| Compound | Space group | Method | Remark | Result |
|---|---|---|---|---|
| BiScSe | P4/nmm | r2SCAN+rVV10 | - | conventional cell volume (6 atoms) 151.2 Å³; volume per atom 25.20 Å³ |
| monoclinic Hg3Zn2(CN)4Cl2 | Cm | r2SCAN meta-GGA | - | unit cell volume (Z = 2) 796.2 Å³ |
| InScN2 | P3m1 | DFT-LDA | - | volume of the unit cell 57.62 Å³; number of formula units Z 1; volume per atom 14.41 Å³ |
| Na3Sb3O8 | P-3 | r2SCAN meta-GGA | - | cell volume (14 atoms) 216.3 Å³ |
| tetragonal LiSr2NTe | P4/mmm | TPSS | - | volume of the conventional unit cell (Z = 1) 119.7 Å³; volume per atom 23.95 Å³ |
| Ti6Ta2Mo | P-3 | SevenNet-l3i5 (machine-learned potential) | doubtful | cell volume V 153.5 Å³; number of formula units Z 1; volume per atom 17.05 Å³ |
| trigonal Cu2BaGeO4 | P-3m1 | MACE-MPA-0 (machine-learned potential) | - | unit cell volume (8 atoms) 134.8 Å³ |
| MnCl | R-3m | r2SCAN meta-GGA | - | volume of the conventional unit cell (hexagonal axes, Z = 6) 259.7 Å³ |
| tetragonal CaMgS2 | P4/mmm | r2SCAN meta-GGA | - | unit cell volume 82.39 Å³; number of atoms in the cell 4 |
| rhombohedral AcAl3(BO3)4 | R32 | r2SCAN meta-GGA | - | cell volume V (hexagonal axes, Z = 3) 571.8 Å³ |
| monoclinic Ca3Ni4Al2 | C2/m | r2SCAN meta-GGA | - | unit-cell volume (Z = 2) 338.6 Å³ |
| monoclinic Pb3Ta2Nb2O13 | Cm | r2SCAN meta-GGA | - | unit cell volume 596.0 Å³; number of atoms in the cell 40 |